We ran r²SCAN + SOC on CB electrons in Mg2ScO2(BO3) in Pbam and found that its peak τ-scaled power factor σS²/τ at 300 K is 13 ×10¹⁰ W/(m K² s), its peak τ-scaled power factor σS²/τ at 600 K is 34 ×10¹⁰ W/(m K² s) and its peak τ-scaled power factor σS²/τ at 900 K is 46 ×10¹⁰ W/(m K² s).
We ran r²SCAN on LaCr2Si2C in P4/mmm and found that its bulk modulus is 142 GPa.
When Zr5Ge3N in P63/mcm is calculated with r²SCAN, the CIE 1976 lightness is 74, the redness (a*) is 2, the CIE b* is 0.00 and the chroma (C*ab) is 2.
We ran r²SCAN on Pd3Bi2Sb2 in C2/m and found that its number of 4d electrons per palladium atom in filled states is 9.3, its EF-referenced center of mass of the occupied Pd 4d partial DOS is -3.43 eV, its number of 6s electrons per bismuth atom in filled states is 1.8, its EF-referenced center of mass of the occupied Bi 6s partial DOS is -11.10 eV, its number of 6p electrons per bismuth atom in filled states is 3.1 and its EF-referenced center of mass of the occupied Bi 6p partial DOS is -3.22 eV.
We ran r²SCAN on KBaAsO4(210) in Pnma (terminated by O over O, from the bulk band edges) and found that its surface electron affinity χ is 1.61 eV.
We ran r²SCAN on TiPt2(001) in Immm and found that its surface formation energy is 2.09 J/m^2.
When V_Te in chalcopyrite silver gallium telluride is calculated with r²SCAN+rVV10 with HSE06 band edges, the (+2/0) level relative to the valence band maximum is 0.04 eV, the (+2/0) level's depth below the conduction band minimum is 1.20 eV, the (0/-1) level relative to the valence band maximum is 0.64 eV, the (0/-1) level's depth below the conduction band minimum is 0.61 eV, the (-1/-2) level relative to the valence band maximum is 0.81 eV and the (-1/-2) level's depth below the conduction band minimum is 0.44 eV.
When YCu2O4(110) in I4_1/a (terminated by a half-occupied layer of Y over O) is calculated with r²SCAN, the surface formation energy is 1.64 J/m^2.
When AgAlO2 in I-42d is calculated with r²SCAN, the formation energy from the elements is -2.10 eV per atom.
We ran r²SCAN on AgZn3(CO3)4 in C2 and found that its number of 4d electrons per silver atom in filled states is 9.5, its occupied Ag 4d band center relative to the valence band maximum is -2.40 eV, its number of 3d electrons per zinc atom in filled states is 10, its occupied Zn 3d band center relative to the valence band maximum is -4.33 eV, its number of 2p electrons per carbon atom in filled states is 1.4 and its occupied C 2p band center relative to the valence band maximum is -6.58 eV.
We ran r²SCAN+U on Bi2MnF8 in C2/m and found that its Bader partial charge averaged over Bi sites is 2.29 e, its Bader partial charge averaged over Mn sites is 1.69 e and its Bader partial charge averaged over F sites is -0.79 e.
When La2AgInSe5 in Pnma is calculated with r²SCAN+rVV10, the number of 4d electrons per silver atom in filled states is 9.8, the occupied Ag 4d band center relative to the valence band maximum is -3.71 eV, the number of 5d electrons per lanthanum atom in filled states is 1.8, the number of 4f electrons per lanthanum atom in filled states is 0.2, the occupied La 4f band center relative to the valence band maximum is -1.55 eV and the number of 5s electrons per indium atom in filled states is 1.0.
We ran r²SCAN on Sr3CaZn4 in P4/mmm and found that its density of states at the Fermi energy is 0.67 per eV per atom.
When HfAuAg(100) in P4/nmm (10.3 Å slab) is calculated with r²SCAN, the work function φ is 3.78 eV.
We ran r²SCAN on Sc2GaP in Cmcm and found that its shear modulus μ is 51 GPa and its modulus of elasticity is 129 GPa.
When Ba2MnZrSe5 in Cmc2_1 is calculated with r²SCAN+rVV10, the square root of the a-axis mean-square displacement of Zr at 298 K is 0.109 Å, the r.m.s. amplitude of vibration of zirconium parallel to the b axis at 298 K is 0.102 Å, the Zr c-axis RMS displacement at 298 K is 0.116 Å, the square root of the a-axis mean-square displacement of Se at 298 K is 0.100 Å, the r.m.s. amplitude of vibration of selenium parallel to the b axis at 298 K is 0.106 Å and the Se c-axis RMS displacement at 298 K is 0.113 Å.